## Sr3Nb4O12 (space group Im-3)
DFT (r2SCAN) results
convex hull distance ΔE_hull: 2 meV per atom
atomization energy per atom: 6.56 eV atom⁻¹
electronic density of states at the Fermi level N(EF): 0.20 per eV per atom
bare Sommerfeld coefficient: 8.7 mJ/(mol K²)
mass density: 5.37 g/cm^3

## Cr2NiB2 (space group P4/mbm)
DFT (r2SCAN) results
convex hull distance ΔE_hull: 17 meV per atom
atomization energy per atom: 5.14 eV atom⁻¹
electronic density of states at the Fermi level N(EF): 0.69 per eV per atom
bare Sommerfeld coefficient: 8.10 mJ/(mol K²)
mass density: 6.82 g/cm^3